Sc2Cr2Fe2O9 in Pbam by PBE+U → conventional cell volume 356.4 Å³, number of formula units Z 2
PdSi2Ti in Pmn2_1, #31 by PET-MAD-S 1.6 (machine-learned potential) → unit cell volume (Z = 2) 114.1 Å³, volume per atom 14.26 Å³
C12H15ClN4O8 in P-1, #2 by r2SCAN+rVV10 → conventional cell volume 715.2 Å³, number of atoms in the cell 80, volume per atom 8.940 Å³
scheelite-type LuVO4 in I41/a by MACE-MPA-0 (machine-learned potential) → conventional cell volume (24 atoms) 280.6 Å³
Al2InN3 in P-3m1, #164 by GGA-PBEsol → conventional cell volume (6 atoms) 58.23 Å³
B3CoMoW2 in Cmcm, #63 by r²SCAN → conventional cell volume 285.3 Å³, number of atoms in the cell 28
IrNi3Pt5 in P31m, #157 by HSE → volume of the unit cell 127.3 Å³, number of formula units Z 1
Ni13Zn3 in I4/mmm, #139 by r²SCAN → unit cell volume 348.5 Å³, number of atoms in the cell 32
BaC2O6Zn in R-3m, #166 by GGA-PBEsol → unit cell volume (hexagonal axes) 363.6 Å³, number of formula units Z 3, volume per atom 12.12 Å³
FeTi2S4 in C2/m by DFT-LDA → unit cell volume (Z = 2) 200.5 Å³, volume per atom 14.32 Å³
AgBiCl6Cs2 double perovskite by PBE+D3 → cell volume 1261 Å³, number of formula units Z 4
S2Si in Pnnm, #58 by MS1 → unit-cell volume (Z = 2) 104.2 Å³